DFT results

We ran r²SCAN on rutile SnO2 (space group P42/mnm) (+3.6% biaxial strain in the (110) plane) and found that its εzz (z normal to the (110) plane) is -1.301 %.